Simulation summary

With r²SCAN+rVV10, we obtain for CaTh2I6 in C2/m an energy above competing phases of 20 meV/atom. With r²SCAN, we obtain for Hf6C5N in P-3m1, trigonal (remark: doubtful) a formation energy of -1.4 eV/atom. With GGA-PBEsol, we obtain for cubic antiperovskite MgCNi3 a volume of 11 Å³/atom. With PET-MAD-S 1.6 (machine-learned potential), we obtain for RuIrSi4 in R-3m, rhombohedral (-0.5% biaxial strain in the (0001) plane) (remark: doubtful: it relaxed to a cell whose proportions differ from the given one's by over 8%) a volume of 15 Å³/atom. With r²SCAN, we obtain for CsFeSiO4 in Cc, monoclinic a volume of 17 Å³/atom. Calculations on CaSn in Cmcm, orthorhombic (on the lattice of BaSn) with GGA-PBEsol yield a density of states within about 0.2 eV of the Fermi level of 0.539 states/eV per atom and a mean Fermi velocity of 3.871 10⁵ m/s. With r²SCAN+rVV10, we obtain for ThOBr2 in R3m, rhombohedral a magnetic moment of 0.0 μB/atom. With r²SCAN, we obtain for Rh3In3Sn4(110) in Im-3m, cubic a work function of 4.3 eV.